DFT results

* InGa₃SeS₃ in P3m1: PBE+D3(BJ) unit cell volume 187.1 Å³, number of formula units Z 1
* Mo₂CoB₂ in Immm: r2SCAN volume of the unit cell 101.3 Å³, number of formula units Z 2
* CaInN in P4/nmm: TM unit cell volume 108.1 Å³, number of atoms in the cell 6
* NaZn₄Sb₃ in P6̄m2: r2SCAN cell volume (Z = 1) 201.0 Å³, volume per atom 25.12 Å³
* Cs₂RbKH₄ in P4/mmm: r2SCAN unit cell volume (8 atoms) 233.9 Å³, volume per atom 29.24 Å³
* CsScGeI₆ in F4̄3m: r2SCAN+rVV10 conventional cell volume (36 atoms) 1584 Å³, volume per atom 44.01 Å³
* ZnHgGe2O6 in R3: PBEsol conventional cell volume (hexagonal axes, 30 atoms) 306.0 Å³
* Sr2TeCl2 in P-3m1: rev-vdW-DF2 unit cell volume (Z = 1) 158.1 Å³, volume per atom 31.62 Å³
* Zr₄Ta₂Si₄C in C2/m: r2SCAN volume of the conventional unit cell 411.5 Å³, number of formula units Z 2
* KNi2S3 in R-3m: PBE volume of the conventional unit cell (hexagonal axes, Z = 6) 755.3 Å³
* In₂Ga₂Al₂AsN₅ in C2: PBEsol unit cell volume 665.0 Å³, number of atoms in the cell 48
* InZrF₅ in P2₁/c: r2SCAN unit cell volume 424.5 Å³, number of atoms in the cell 28
* manganous bromide (MnBr₂) in C2/m: r2SCAN+D3(BJ) volume of the conventional unit cell (6 atoms) 159.4 Å³
* wurtzite ZnO in P63mc: PBE+D3 volume of the conventional unit cell 48.20 Å³, number of formula units Z 2
* AuSnP in C2: SevenNet-0 (machine-learned potential) (remark: doubtful: it relaxed to a cell whose proportions differ from the given one's by over 8%) unit-cell volume 306.2 Å³, number of atoms in the cell 12
* SrRh₂Ge in R3̄m: r2SCAN volume of the conventional unit cell (hexagonal axes, Z = 9) 662.8 Å³
* HfMo₂N in P4/nmm: HSE06 volume of the unit cell 109.1 Å³, number of formula units Z 2
* ScPdSi in Pnma: r2SCAN volume of the conventional unit cell 198.4 Å³, number of formula units Z 4
* SrZn₂Sn₂ in P2₁/m: PET-OMat-S (machine-learned potential) unit cell volume (10 atoms) 250.1 Å³
* ruthenia (RuO₂) in P4₂/mnm: r2SCAN cell volume (Z = 2) 62.56 Å³
* Mn₂TeO₆ in P4₂/mnm: MACE-MPA-0 (machine-learned potential) cell volume 208.4 Å³, number of formula units Z 2, volume per atom 11.58 Å³
* Ni₃O₅ in C2/c: PBE unit cell volume 296.6 Å³, number of formula units Z 4, volume per atom 9.270 Å³
* Ti₃In in P4/mmm: r2SCAN unit cell volume (4 atoms) 72.64 Å³
* Na5Sr4Nb7O24 in R3: r2SCAN unit cell volume (hexagonal axes, 120 atoms) 1531 Å³, volume per atom 12.76 Å³
* GeSi₂O₆ in C2/c: r2SCAN unit cell volume 461.5 Å³, number of atoms in the cell 36
* Nb₄NiGe in P4/mcc: r2SCAN cell volume 196.0 Å³, number of atoms in the cell 12, volume per atom 16.33 Å³
* MgTaCu4 in F-43m: r2SCAN volume of the conventional unit cell (24 atoms) 325.8 Å³
* NbMoAs₄ in P2/m: PBEsol volume of the unit cell 205.5 Å³, number of atoms in the cell 12
* TaRhPt₂ in I4/mmm: r2SCAN cell volume V (Z = 2) 121.5 Å³
* Al₃BP₂As₂ in Pmm2: SevenNet-0 (machine-learned potential) unit cell volume (8 atoms) 155.4 Å³
* ScHfRh₂ in Fm3̄m: r2SCAN volume of the unit cell (Z = 4) 270.6 Å³, volume per atom 16.91 Å³
* CeB₃ in P2/m: PBE unit-cell volume 185.3 Å³, number of atoms in the cell 16